La2Pt8Sb [Amm2], 121Sb Mössbauer effect by r²SCAN => isomeric shift of Sb referred to InSb 2.60 mm/s, quadrupole coupling eQV_zz at the Sb site -3.10 mm/s, EFG V_zz (Sb) 7.08 ×10²¹ V/m², quadrupole asymmetry parameter for antimony 0.55
Cs2NiSb2 [Cmcm], 121Sb Mössbauer effect by r²SCAN+rVV10 => isomeric shift of Sb referred to InSb 0.17 mm/s, quadrupole coupling eQV_zz at the Sb site -12.04 mm/s, EFG V_zz (Sb) 27.5 ×10²¹ V/m², quadrupole asymmetry parameter for antimony 0.08
Ba8Pt2RhSb [P2/m], 121Sb Mössbauer effect by r²SCAN => isomeric shift of Sb referred to InSb 0.55 mm/s, quadrupole coupling eQV_zz at the Sb site 4.56 mm/s, EFG V_zz (Sb) 10.4 ×10²¹ V/m², quadrupole asymmetry parameter for antimony 0.99
Mn3O16P4Sb [Pm], 121Sb Mössbauer effect by r²SCAN => isomeric shift of Sb referred to InSb 7.24 mm/s, quadrupole coupling eQV_zz at the Sb site -5.49 mm/s, EFG V_zz (Sb) 12.5 ×10²¹ V/m², quadrupole asymmetry parameter for antimony 0.72
HfRh8Sb2 [Immm], 121Sb Mössbauer effect by r²SCAN => isomeric shift of Sb referred to InSb 2.57 mm/s, quadrupole coupling eQV_zz at the Sb site -1.89 mm/s, EFG V_zz (Sb) 4.30 ×10²¹ V/m², quadrupole asymmetry parameter for antimony 0.09